According to r²SCAN, monoclinic AlRuO4 in P2_1/c, no. 14 (evaluated at temperature T = 600 K) has a lattice thermal conductivity (a) of 10 W/(m K), a lattice thermal conductivity (b) of 10 W/(m K) and a lattice thermal conductivity (c) of 12 W/(m K). According to r²SCAN, monoclinic Cu2TiSe3 in C2/m, no. 12 (evaluated at temperature T = 300 K) has a lattice thermal conductivity (a) of 2.1 W/(m K), a lattice thermal conductivity (b) of 2.9 W/(m K) and a lattice thermal conductivity (c) of 1.8 W/(m K). According to r²SCAN, SrVSeO6 in P-31c (at 300 K) has a lattice thermal conductivity of 4.4 W/(m K), an isotopically pure lattice thermal conductivity of 4.5 W/(m K), a lattice thermal conductivity in 100 nm grains of 3.4 W/(m K), a lattice thermal diffusivity of 1.9 mm²/s, an isochoric heat capacity of 2.39 MJ/(m³ K) and a heat capacity weighted anharmonic linewidth percent of frequency of 3.5. According to r²SCAN+U, rhombohedral ZnNi2IrO6 in R3, no. 146 (evaluated at temperature T = 300 K) has a lattice thermal conductivity (a) of 7.4 W/(m K), a lattice thermal conductivity (b) of 7.4 W/(m K) and a lattice thermal conductivity (c) of 7.3 W/(m K). According to r²SCAN, triclinic KPr(SO4)2 in P-1, no. 2 (evaluated at temperature T = 600 K) has a lattice thermal conductivity (a) of 0.90 W/(m K), a lattice thermal conductivity (b) of 0.91 W/(m K) and a lattice thermal conductivity (c) of 0.77 W/(m K). At the r²SCAN level, BaHfS3 in Pnma (at 300 K) shows a lattice thermal conductivity of 1.8 W/(m K), an isotopically pure lattice thermal conductivity of 1.8 W/(m K), a lattice thermal conductivity in 100 nm grains of 1.5 W/(m K), a lattice thermal diffusivity of 1.2 mm²/s, an isochoric heat capacity of 1.57 MJ/(m³ K) and a heat capacity weighted anharmonic linewidth percent of frequency of 3.9. According to r²SCAN+U, perovskite SmMnO3 (evaluated at temperature T = 300 K) has a lattice thermal conductivity of 6.4 W/(m K), an isotopically pure lattice thermal conductivity of 6.5 W/(m K), a lattice thermal conductivity in 100 nm grains of 4.3 W/(m K), a lattice thermal diffusivity of 2.3 mm²/s, an isochoric heat capacity of 2.80 MJ/(m³ K) and a heat capacity weighted anharmonic linewidth percent of frequency of 1.8. According to r²SCAN, ZnSe (evaluated at temperature T = 300 K) has a lattice thermal conductivity of 20 W/(m K), an isotopically pure lattice thermal conductivity of 21 W/(m K), a lattice thermal conductivity in 100 nm grains of 8.8 W/(m K), a lattice thermal diffusivity of 11 mm²/s, an isochoric heat capacity of 1.73 MJ/(m³ K) and a heat capacity weighted anharmonic linewidth percent of frequency of 0.96. Measurements on ZnSe (F-43m) find a thermal conductivity of 18 W/(m K) (300 K, CVD material).